First-principles data

- NbN(10-10) (P-6m2)/CaS(100) (Fm-3m) interface: r2SCAN+rVV10 (remark: this method failed a lab check: work of separation) ideal work of separation (W_sep) 0.41 J/m²
- BaO(100) (Fm-3m)/InSb(110) (F-43m) interface: r2SCAN+rVV10 ideal work of separation (W_sep) 0.51 J/m², shortest nearest-neighbour distance across the interface 2.13 Å, interfacial dipole energy -2.38 eV